formula  space group  measured  functional  E$_{f}$ [eV atom⁻¹]
hilgenstockite (Ca$_{4}$O(PO$_{4}$)$_{2}$)  -  formation enthalpy = -4760 kJ/mol  r2SCAN  -3.15
Cs$_{3}$As$_{2}$S$_{4}$  C2/c  -  r2SCAN+rVV10  -0.91